Simulation summary

Calculations on NiN2O2F4 in C2/m (start: HSE06) with G0W0@HSE06 yield a HSE06+G0W0 band gap of 3.75 eV, a spin-conserving E<sub>g</sub>^dir (G0W0/HSE06) of 3.81 eV and an exchange splitting of the valence band maximum from G0W0 on top of HSE06 of 0.69 eV.